Computed values

Crystal; Space group; System; Theory; Remark; Result
Ca₂Mo₃O₈; P1̄; T = 300 K; r2SCAN+U; -; "lattice thermal conductivity 7.5 W/(m K); isotopically pure lattice thermal conductivity 7.6 W/(m K); lattice thermal conductivity in 100 nm grains 5.1 W/(m K); lattice thermal diffusivity 3.1 mm²/s; isochoric heat capacity 2.39 MJ/(m³ K); heat capacity weighted anharmonic linewidth percent of frequency 1.5"
BaTiIrO6; P312; at 600 K; r²SCAN; -; "lattice thermal conductivity (a) 2.1 W/(m K); lattice thermal conductivity (b) 2.1 W/(m K); lattice thermal conductivity (c) 1.2 W/(m K)"
Mg₂MnAsO₆; P1; T = 300 K; r2SCAN+U; -; "lattice thermal conductivity (a) 14 W/(m K); lattice thermal conductivity (b) 13 W/(m K); lattice thermal conductivity (c) 14 W/(m K)"
wurtz-stannite Ag₂CdSiS₄; -; T = 300 K; r²SCAN; -; "lattice thermal conductivity 0.74 W/(m K); isotopically pure lattice thermal conductivity 0.74 W/(m K); lattice thermal conductivity in 100 nm grains 0.54 W/(m K); lattice thermal diffusivity 0.44 mm²/s; isochoric heat capacity 1.67 MJ/(m³ K); heat capacity weighted anharmonic linewidth percent of frequency 4.9"
GePO₃F; P2₁/c; T = 300 K; r2SCAN+rVV10; -; "lattice thermal conductivity (a) 2.6 W/(m K); lattice thermal conductivity (b) 1.0 W/(m K); lattice thermal conductivity (c) 1.3 W/(m K)"
C15 NbCr₂; -; T = 600 K; r²SCAN; "metallic, and in good metals electrons carry most of the heat; by r2SCAN, their part is 13 W/(m K) at 300 K; the lattice part leaves out scattering by electrons, so may be too high"; "lattice thermal conductivity 20 W/(m K); isotopically pure lattice thermal conductivity 20 W/(m K); lattice thermal conductivity in 100 nm grains 14 W/(m K); lattice thermal diffusivity 6.7 mm²/s; isochoric heat capacity 2.94 MJ/(m³ K); heat capacity weighted anharmonic linewidth percent of frequency 0.51"
Ca₂VO₃; P3̄m1; T = 300 K; r2SCAN+U; -; "lattice thermal conductivity (a) 27 W/(m K); lattice thermal conductivity (b) 27 W/(m K); lattice thermal conductivity (c) 24 W/(m K)"
BaCa2Se3; P-3m1; at 600 K; r2SCAN+rVV10; -; "lattice thermal conductivity (a) 2.5 W/(m K); lattice thermal conductivity (b) 2.5 W/(m K); lattice thermal conductivity (c) 2.2 W/(m K)"
Mg₂SnGeP₄; I4̄; T = 300 K; r²SCAN; -; "lattice thermal conductivity 18 W/(m K); isotopically pure lattice thermal conductivity 19 W/(m K); lattice thermal conductivity in 100 nm grains 7.0 W/(m K); lattice thermal diffusivity 12 mm²/s; isochoric heat capacity 1.55 MJ/(m³ K); heat capacity weighted anharmonic linewidth percent of frequency 0.72"
nickel metavanadate; C2/c; T = 300 K; r2SCAN+U; -; "lattice thermal conductivity 3.3 W/(m K); isotopically pure lattice thermal conductivity 3.3 W/(m K); lattice thermal conductivity in 100 nm grains 2.8 W/(m K); lattice thermal diffusivity 1.4 mm²/s; isochoric heat capacity 2.30 MJ/(m³ K); heat capacity weighted anharmonic linewidth percent of frequency 2.9"
grattarolaite (Fe3O3(PO4)); R3m; at 600 K; r2SCAN+U; -; "lattice thermal conductivity 2.1 W/(m K); isotopically pure lattice thermal conductivity 2.1 W/(m K); lattice thermal conductivity in 100 nm grains 1.9 W/(m K); lattice thermal diffusivity 0.67 mm²/s; isochoric heat capacity 3.18 MJ/(m³ K); heat capacity weighted anharmonic linewidth percent of frequency 7.2"
MnScAlS₄; Imma; T = 300 K; r²SCAN; -; "lattice thermal conductivity 6.3 W/(m K); isotopically pure lattice thermal conductivity 6.4 W/(m K); lattice thermal conductivity in 100 nm grains 3.2 W/(m K); lattice thermal diffusivity 3.4 mm²/s; isochoric heat capacity 1.85 MJ/(m³ K); heat capacity weighted anharmonic linewidth percent of frequency 2.1"
indium monosulfide; Pnnm; T = 600 K; r²SCAN; -; "lattice thermal conductivity (a) 1.5 W/(m K); lattice thermal conductivity (b) 3.1 W/(m K); lattice thermal conductivity (c) 4.1 W/(m K)"
Ag2Cr2SbS6; C2/m; at 300 K; r²SCAN; -; "lattice thermal conductivity (a) 5.4 W/(m K); lattice thermal conductivity (b) 4.9 W/(m K); lattice thermal conductivity (c) 5.4 W/(m K)"
orthorhombic CZGS; -; T = 300 K; r²SCAN; -; "lattice thermal conductivity 8.6 W/(m K); isotopically pure lattice thermal conductivity 8.7 W/(m K); lattice thermal conductivity in 100 nm grains 3.5 W/(m K); lattice thermal diffusivity 4.3 mm²/s; isochoric heat capacity 2.02 MJ/(m³ K); heat capacity weighted anharmonic linewidth percent of frequency 2.6"
orthorhombic bismuth tantalate; -; T = 600 K; r²SCAN; -; "lattice thermal conductivity 2.1 W/(m K); isotopically pure lattice thermal conductivity 2.1 W/(m K); lattice thermal conductivity in 100 nm grains 1.9 W/(m K); lattice thermal diffusivity 0.75 mm²/s; isochoric heat capacity 2.78 MJ/(m³ K); heat capacity weighted anharmonic linewidth percent of frequency 6.3"
wolframite-type nickel(II) tungstate; -; T = 300 K; r2SCAN+U; -; "lattice thermal conductivity (a) 8.4 W/(m K); lattice thermal conductivity (b) 6.9 W/(m K); lattice thermal conductivity (c) 12 W/(m K)"
Ga₄Al₂O₉; P3̄c1; T = 600 K; r²SCAN; -; "lattice thermal conductivity (a) 5.5 W/(m K); lattice thermal conductivity (b) 5.5 W/(m K); lattice thermal conductivity (c) 7.0 W/(m K)"
CrGeWO₆; P4₂nm; T = 300 K; r2SCAN+U; -; "lattice thermal conductivity 25 W/(m K); isotopically pure lattice thermal conductivity 26 W/(m K); lattice thermal conductivity in 100 nm grains 11 W/(m K); lattice thermal diffusivity 8.8 mm²/s; isochoric heat capacity 2.87 MJ/(m³ K); heat capacity weighted anharmonic linewidth percent of frequency 0.84"
Sr₅Bi₂O₂; P4/mmm; T = 300 K; r2SCAN+rVV10; -; "lattice thermal conductivity 2.5 W/(m K); isotopically pure lattice thermal conductivity 2.5 W/(m K); lattice thermal conductivity in 100 nm grains 2.0 W/(m K); lattice thermal diffusivity 1.8 mm²/s; isochoric heat capacity 1.38 MJ/(m³ K); heat capacity weighted anharmonic linewidth percent of frequency 4.1"
NaDyNiWO₆; P2₁; T = 600 K; r2SCAN+U; -; "lattice thermal conductivity (a) 2.5 W/(m K); lattice thermal conductivity (b) 2.5 W/(m K); lattice thermal conductivity (c) 2.1 W/(m K)"
MnGaTeO₆; C2/c; T = 600 K; r2SCAN+U; -; "lattice thermal conductivity (a) 5.0 W/(m K); lattice thermal conductivity (b) 3.9 W/(m K); lattice thermal conductivity (c) 3.3 W/(m K)"
MnAl₂TeO₈; Cmmm; T = 600 K; r2SCAN+U; -; "lattice thermal conductivity 15 W/(m K); isotopically pure lattice thermal conductivity 16 W/(m K); lattice thermal conductivity in 100 nm grains 11 W/(m K); lattice thermal diffusivity 4.0 mm²/s; isochoric heat capacity 3.84 MJ/(m³ K); heat capacity weighted anharmonic linewidth percent of frequency 1.7"
Na₅AuO₄; C2/m; T = 300 K; r²SCAN; -; "lattice thermal conductivity 7.1 W/(m K); isotopically pure lattice thermal conductivity 7.1 W/(m K); lattice thermal conductivity in 100 nm grains 5.0 W/(m K); lattice thermal diffusivity 2.9 mm²/s; isochoric heat capacity 2.41 MJ/(m³ K); heat capacity weighted anharmonic linewidth percent of frequency 2.0"
Sr₂CuFeO₃S; P4/nmm; T = 300 K; r²SCAN; -; "lattice thermal conductivity 2.5 W/(m K); isotopically pure lattice thermal conductivity 2.5 W/(m K); lattice thermal conductivity in 100 nm grains 2.0 W/(m K); lattice thermal diffusivity 1.0 mm²/s; isochoric heat capacity 2.44 MJ/(m³ K); heat capacity weighted anharmonic linewidth percent of frequency 6.3"
novgorodovaite (Ca₂(C₂O₄)Cl₂·2H₂O); -; T = 300 K; r²SCAN; -; "lattice thermal conductivity 3.4 W/(m K); isotopically pure lattice thermal conductivity 3.4 W/(m K); lattice thermal conductivity in 100 nm grains 2.7 W/(m K); lattice thermal diffusivity 1.6 mm²/s; isochoric heat capacity 2.16 MJ/(m³ K)"
Mg₃Nb₂O₈; Cmce; T = 600 K; r²SCAN; -; "lattice thermal conductivity (a) 5.0 W/(m K); lattice thermal conductivity (b) 3.6 W/(m K); lattice thermal conductivity (c) 5.0 W/(m K)"
MgNi₂O₃; P3̄m1; T = 300 K; r2SCAN+U; -; "lattice thermal conductivity 23 W/(m K); isotopically pure lattice thermal conductivity 24 W/(m K); lattice thermal conductivity in 100 nm grains 13 W/(m K); lattice thermal diffusivity 6.5 mm²/s; isochoric heat capacity 3.53 MJ/(m³ K); heat capacity weighted anharmonic linewidth percent of frequency 1.1"
iron diarsenide; Pnnm; T = 600 K; r²SCAN; -; "lattice thermal conductivity 17 W/(m K); isotopically pure lattice thermal conductivity 17 W/(m K); lattice thermal conductivity in 100 nm grains 13 W/(m K); lattice thermal diffusivity 6.5 mm²/s; isochoric heat capacity 2.69 MJ/(m³ K); heat capacity weighted anharmonic linewidth percent of frequency 0.69"
BaC2O2N2; R-3c; at 600 K; r²SCAN; -; "lattice thermal conductivity 0.89 W/(m K); isotopically pure lattice thermal conductivity 0.89 W/(m K); lattice thermal conductivity in 100 nm grains 0.83 W/(m K); lattice thermal diffusivity 0.38 mm²/s; isochoric heat capacity 2.31 MJ/(m³ K); heat capacity weighted anharmonic linewidth percent of frequency 7.6"
ScHfTaO₆; P4₂nm; T = 300 K; r²SCAN; -; "lattice thermal conductivity 10 W/(m K); isotopically pure lattice thermal conductivity 10 W/(m K); lattice thermal conductivity in 100 nm grains 6.2 W/(m K); lattice thermal diffusivity 3.8 mm²/s; isochoric heat capacity 2.61 MJ/(m³ K); heat capacity weighted anharmonic linewidth percent of frequency 2.0"
Ba₂Ca₂BiSbO; I4mm; T = 300 K; r2SCAN+rVV10; -; "lattice thermal conductivity 2.7 W/(m K); isotopically pure lattice thermal conductivity 2.7 W/(m K); lattice thermal conductivity in 100 nm grains 1.8 W/(m K); lattice thermal diffusivity 2.1 mm²/s; isochoric heat capacity 1.30 MJ/(m³ K); heat capacity weighted anharmonic linewidth percent of frequency 3.7"